Simulation summary

formula & symmetry & theory & remark & net magnetic moment [μB/formula unit] \\
\hline
orthorhombic Nb2Bi2SrO9 & - & hybrid DFT (HSE06) & - & 0.00 \\
RuGdSi & P4/nmm, no. 129 & DFT (r2SCAN) & - & 7.72 \\
Au3Ca5 & I4/mcm, no. 140 & DFT (r2SCAN) & - & 0.00 \\
NbOCl2 & C2, no. 5 & vdW-DF-cx & - & 0.00 \\
Sc2CoGa & Fm-3m & DFT (r2SCAN) & - & 0.00 \\
CoSiB2O6 & R-3, no. 148 & r2SCAN+U & the magnetic order is undecided & 3.0 \\
RuMo & Pm-3m, no. 221 & rSCAN & doubtful; another spin order may be lower & 1.44 \\
AlZnFeMn & Pmmm, no. 47 & hybrid DFT (HSE06) & another spin order may be lower & 6.64 \\
ScTiCu2 & Pmma & DFT (r2SCAN) & - & 0.45 \\
CaMgNiH4 & P213 & r2SCAN+rVV10 & - & 0.00 \\
ScLiP2O7 & C2, no. 5 & DFT (r2SCAN) & - & 0.00 \\
FeMn2CSn & P4/mmm, no. 123 & revTPSS & another spin order may be lower & 3.27 \\